Calculations on CaZrO3 [R3c] with PET-OMAD-S (machine-learned potential) yield a lowest optical-branch frequency at the BZ center (negative for an imaginary mode) of 173.4 cm-1, an average linear thermal expansion coefficient at 300 K of 7.791 ×10⁻⁶ K⁻¹, a Grüneisen coefficient at a temperature of 300 K of 1.315, a Cp (300 K) of 101.40 J/(mol K) and an entropy at 298.15 K of 99.15 J/(mol K). In the lab, CaZrO3 (Pnma) shows a linear thermal expansion coefficient of 10.5 10⁻⁶/K (mean over a temperature range) and a heat capacity of 99.2 J/(mol K) (300 K). In the lab, CaZrO3 (perovskite, Pnma) shows a standard entropy of 100.08 J/(mol K) (298.15 K).
Calculations on AlSr [P6<sub>3</sub>/mmc, #194] with r²SCAN+rVV10 yield a ΔE<sub>hull</sub> of 32 meV atom⁻¹, a cohesive energy (E<sub>coh</sub>) of 3.07 eV atom⁻¹, an electronic DOS g(E<sub>F</sub>) of 0.40 per eV per atom, an unrenormalized Sommerfeld coefficient γ<sub>0</sub> of 1.88 mJ/(mol K²) and a crystal density of 2.59 g/cc. When AlSr (phase not stated) is measured, the density is 2.782 g/cm³ (X-ray density).
With r2SCAN, we obtain for Ni<sub>5</sub>Co<sub>4</sub> [I4/mmm, #139] a ΔE<sub>hull</sub> of 23 meV atom⁻¹, a cohesive energy (E<sub>coh</sub>) of 4.68 eV atom⁻¹, an electronic DOS g(E<sub>F</sub>) of 0.93 per eV per atom, an unrenormalized Sommerfeld coefficient γ<sub>0</sub> of 19.80 mJ/(mol K²) and a crystal density of 9.22 g/cc.
Calculations on the (100) surface of ErTiSi [P4/nmm] (4.0 Å film) with PBEsol+DMFT yield a linear specific heat coefficient γ of 24.348 mJ/(mol K²).
With r²SCAN+U, we obtain for NiBa<sub>3</sub>O<sub>4</sub> [R-3, #148] a molar heat capacity at constant volume at 50 K of 57.6 J/(mol K), a molar heat capacity at constant volume at 100 K of 114.4 J/(mol K), a molar heat capacity at constant volume at 200 K of 160.8 J/(mol K), a molar heat capacity at constant volume at 298 K of 178.4 J/(mol K), a molar heat capacity at constant volume at 600 K of 193.6 J/(mol K) and a molar heat capacity at constant volume at 1000 K of 197.6 J/(mol K).
Calculations on Pt<sub>2</sub>RhSc<sub>8</sub> [C2/m, #12] with r2SCAN yield a ΔE<sub>hull</sub> of 3 meV atom⁻¹, a cohesive energy (E<sub>coh</sub>) of 5.23 eV atom⁻¹, an electronic DOS g(E<sub>F</sub>) of 0.82 per eV per atom, an unrenormalized Sommerfeld coefficient γ<sub>0</sub> of 21.2 mJ/(mol K²), a crystal density of 6.27 g/cc and a SOC-corrected formation energy of -0.775 eV atom⁻¹.
With r2SCAN, we obtain for La2Ni2Al [Immm] a ΔE<sub>hull</sub> of 24 meV atom⁻¹, a cohesive energy (E<sub>coh</sub>) of 4.55 eV atom⁻¹, an electronic DOS g(E<sub>F</sub>) of 0.75 per eV per atom, an unrenormalized Sommerfeld coefficient γ<sub>0</sub> of 8.85 mJ/(mol K²) and a crystal density of 6.72 g/cc.
With r2SCAN, we obtain for Y3Ga5 [Pnma] a ΔE<sub>hull</sub> of 30 meV atom⁻¹, a cohesive energy (E<sub>coh</sub>) of 4.06 eV atom⁻¹, an electronic DOS g(E<sub>F</sub>) of 0.46 per eV per atom, an unrenormalized Sommerfeld coefficient γ<sub>0</sub> of 8.64 mJ/(mol K²) and a crystal density of 6.06 g/cc.
With PBEsol+DMFT, we obtain for SnPd<sub>7</sub> [Fm-3m, #225] a linear specific heat coefficient γ of 17.064 mJ/(mol K²).
With r²SCAN+rVV10, we obtain for amorphous Hf<sub>0.52</sub>Sc<sub>0.48</sub>O<sub>1.091</sub>N<sub>0.446</sub> (remark: a learned potential made the glass) a vibrational entropy at 300 K of 2.33 k_B per atom and a ZPE of 68.1 meV atom⁻¹.
With r2SCAN, we obtain for VHfB<sub>4</sub> [Immm, #71] a ΔE<sub>hull</sub> of 77 meV atom⁻¹, a cohesive energy (E<sub>coh</sub>) of 6.81 eV atom⁻¹, an electronic DOS g(E<sub>F</sub>) of 0.26 per eV per atom, an unrenormalized Sommerfeld coefficient γ<sub>0</sub> of 3.72 mJ/(mol K²), a crystal density of 8.42 g/cc and a SOC-corrected formation energy of -0.846 eV atom⁻¹.
With r2SCAN, we obtain for RhNb [Pmma, #51] a ΔE<sub>hull</sub> of 6 meV atom⁻¹, a cohesive energy (E<sub>coh</sub>) of 6.38 eV atom⁻¹, an electronic DOS g(E<sub>F</sub>) of 0.83 per eV per atom, an unrenormalized Sommerfeld coefficient γ<sub>0</sub> of 3.90 mJ/(mol K²) and a crystal density of 10.39 g/cc.